First-principles data

Calculations on SrHg3Ti4O12 (P63/mcm) with G0W0 with the Bethe-Salpeter equation (from r²SCAN) (remark: estimated for the indirect exciton, with the direct one at 2.77 eV) yield a calculated optical band gap (G0W0-BSE) of 2.57 eV.